Simulation summary

C-type yttrium oxide, Hf substituting for Y next to Zr substituting for Y | DFT-r2SCAN | transition level ε(+2/+1) measured from the VBM 4.01 eV | transition level ε(+1/0) measured from the VBM 4.25 eV
4H-silicon carbide (space group P6₃mc), Sc substituting for Si | DFT-HSE06 (remark: at or just beyond a band edge in HSE06) | transition level ε(+1/0) measured from the VBM -0.04 eV | transition level ε(+1/0) measured down from the CBM 3.18 eV
tetragonal Zn₂SnSiP₄ (space group I4̄), Sb substituting for Sn | r2SCAN with HSE06 band edges | transition level ε(+1/0) measured from the VBM 1.40 eV | transition level ε(+1/0) measured down from the CBM 0.55 eV | transition level ε(0/-1) measured from the VBM 1.77 eV | transition level ε(0/-1) measured down from the CBM 0.18 eV
monoclinic Be₂Ge₂As₃P (space group C2), Ni substituting for Ge | r2SCAN with HSE06 band edges | transition level ε(0/-1) measured from the VBM 0.43 eV | transition level ε(0/-1) measured down from the CBM 0.90 eV | transition level ε(-1/-2) measured from the VBM 1.06 eV | transition level ε(-1/-2) measured down from the CBM 0.27 eV
monoclinic Sr₅Ge₂N₆ (space group C2/c), Ge self-interstitial | DFT-HSE06 | transition level ε(+4/+2) measured from the VBM 0.88 eV | transition level ε(+4/+2) measured down from the CBM 1.63 eV | transition level ε(+2/0) measured from the VBM 1.75 eV | transition level ε(+2/0) measured down from the CBM 0.76 eV | transition level ε(0/-1) measured from the VBM 1.93 eV
monoclinic CsCdAsSe₃ (space group P2₁/c), Er substituting for Cd | DFT-HSE06 (remark: 4f levels left out) | transition level ε(+1/-1) measured from the VBM 1.73 eV | transition level ε(+1/-1) measured down from the CBM 1.10 eV
BiSb3Te6 (space group R-3m), Te vacancy, site 18h at 0.16 0.84 0.12 | r2SCAN+rVV10 with HSE06 band edges (remark: further charges may be stable) | transition level ε(+2/-2) measured from the VBM 0.15 eV | transition level ε(+2/-2) measured down from the CBM 0.37 eV
B-tantalum pentoxide, La substituting for Ta | r2SCAN with HSE06 band edges | transition level ε(+2/0) measured from the VBM 1.15 eV | transition level ε(+2/0) measured down from the CBM 3.54 eV | transition level ε(0/-2) measured from the VBM 1.59 eV | transition level ε(0/-2) measured down from the CBM 3.10 eV
monoclinic K₃Cd₂SbO₆ (space group C2/m), N substituting for O, 4i Wyckoff site with reduced coordinates (0.27, 0, 0.69) | DD-RSH-CAM | transition level ε(+1/0) measured from the VBM 2.24 eV | transition level ε(+1/0) measured down from the CBM 2.66 eV | transition level ε(0/-1) measured from the VBM 3.35 eV | transition level ε(0/-1) measured down from the CBM 1.56 eV
CaTe2O5 (space group P21/c), interstitial O | DFT-HSE06 | transition level ε(+2/0) measured from the VBM 0.58 eV | transition level ε(+2/0) measured down from the CBM 4.14 eV | transition level ε(0/-2) measured from the VBM 2.65 eV | transition level ε(0/-2) measured down from the CBM 2.06 eV
tetragonal K₂SrP₄O₁₂ (space group I4̄), Ba substituting for K | DFT-HSE06 | transition level ε(+1/-1) measured from the VBM 5.83 eV | transition level ε(+1/-1) measured down from the CBM 1.82 eV
monoclinic Cs₃Pr₂PmS₆ (cesium praseodymium promethium sulfide) (space group C2/m), Pr antisite on the Cs site, Wyckoff site 2a, x = 0, y = 0, z = 0 | DFT-HSE06 (remark: 4f levels left out) | transition level ε(+2/+1) measured from the VBM 2.63 eV | transition level ε(+2/+1) measured down from the CBM 0.37 eV
monoclinic RbIn₅S₈ (rubidium indium sulfide) (space group C2/m), F substituting for S, 4i Wyckoff site with reduced coordinates (0.33, 0, 0.02) | DFT-HSE06 (remark: further charges may be stable) | transition level ε(+1/0) measured from the VBM 2.33 eV | transition level ε(+1/0) measured down from the CBM 0.00 eV
monoclinic Ca₃Si₈P₁₄ (space group P2₁/c), H interstitial | r2SCAN with HSE06 band edges | transition level ε(+1/-1) measured from the VBM 1.04 eV | transition level ε(+1/-1) measured down from the CBM 0.48 eV
Cd4TeSe3 (space group P-43m), Se vacancy | DD-RSH-CAM (remark: further charges may be stable) | transition level ε(+2/0) measured from the VBM 1.33 eV | transition level ε(+2/0) measured down from the CBM 0.51 eV
tetragonal Al₂BiSb (aluminum bismuth antimonide) (space group I4̄2d), O substituting for Sb | r2SCAN+rVV10 with HSE06 band edges | transition level ε(+1/-1) measured from the VBM 0.42 eV | transition level ε(+1/-1) measured down from the CBM 0.84 eV
β-silicon nitride (space group P6₃/m), P substituting for N, Wyckoff site 6h, x = 0.33, y = 0.3, z = 0.25 | DD-RSH-CAM | transition level ε(+1/0) measured from the VBM 1.54 eV | transition level ε(+1/0) measured down from the CBM 5.37 eV | transition level ε(0/-2) measured from the VBM 5.82 eV | transition level ε(0/-2) measured down from the CBM 1.10 eV
molybdenum trioxide-II (space group P2₁/m), Li interstitial | r2SCAN+rVV10 with HSE06 band edges (remark: further charges may be stable) | transition level ε(+1/0) measured from the VBM 2.69 eV | transition level ε(+1/0) measured down from the CBM 0.59 eV
HZO (space group Pc), Sr substituting for Hf next to Sr substituting for Hf, ordered alloy | DFT-HSE06 (remark: Sr_Hf–Sr_Hf(-4) can rearrange into a lower defect) | transition level ε(-2/-4) measured from the VBM 1.67 eV | transition level ε(-2/-4) measured down from the CBM 3.91 eV
GaNbO4 (space group C2/m), Gd on Nb's site | DFT-HSE06 (remark: 4f levels left out) | transition level ε(-1/-2) measured from the VBM 2.17 eV | transition level ε(-1/-2) measured down from the CBM 2.95 eV
trigonal barium tetragermanate (space group P321), F substituting for O, at (x, y, z) = (0.11, 0.79, 0.69), Wyckoff 6g | r2SCAN with HSE06 band edges | transition level ε(+1/-1) measured from the VBM 3.88 eV | transition level ε(+1/-1) measured down from the CBM 1.32 eV
triclinic Rb₃Pr₃P₄S₁₆ (space group P1̄), S self-interstitial | r2SCAN+rVV10 with HSE06 band edges (remark: 4f levels left out) | transition level ε(+2/+1) measured from the VBM 0.31 eV | transition level ε(+2/+1) measured down from the CBM 2.96 eV | transition level ε(+1/0) measured from the VBM 0.71 eV | transition level ε(+1/0) measured down from the CBM 2.56 eV | transition level ε(0/-2) measured from the VBM 2.87 eV | transition level ε(0/-2) measured down from the CBM 0.40 eV
MgO (space group Fm-3m), F on O's site next to a vacancy of O | DFT-r2SCAN (remark: at or just beyond a band edge in HSE06) | transition level ε(+1/0) measured from the VBM 5.80 eV
diamond cubic silicon, substitutional In atom next to the Fe interstitial | DFT-r2SCAN | transition level ε(+1/0) measured from the VBM -0.06 eV